DFT results

formula & symmetry & theory & calculated energy gap [eV] \\
\hline
trigonal Bi$_2$Sn$_2$Te$_2$S$_3$ & P$\bar{3}$m1, #164 & HSE06 hybrid DFT & 0.41 \\